First-principles data

non-crystalline Al₄₂.₈₆N₁₄.₂₉O₄₂.₈₆, C(O) by HSE06 hybrid DFT (remark: this method missed its lab check in oxides; a learned potential made the glass) => standard deviation over sites of the vertical charge transition level above the VBM, charge +2 to +1 0.66 eV, standard deviation over sites of the vertical charge transition level above the VBM, charge +1 to 0 0.45 eV, standard deviation over sites of the vertical charge transition level above the VBM, charge 0 to +1 0.17 eV, standard deviation over sites of the vertical charge transition level above the VBM, charge -1 to 0 0.43 eV, standard deviation over sites of the vertical charge transition level above the VBM, charge -2 to -1 0.36 eV
non-crystalline Al₅₀N₅₀, Te(Al) by HSE06 hybrid DFT (remark: this method missed its lab check in oxides; a learned potential made the glass) => standard deviation over sites of the vertical charge transition level above the VBM, charge +2 to +1 0.34 eV, standard deviation over sites of the vertical charge transition level above the VBM, charge 0 to +1 0.54 eV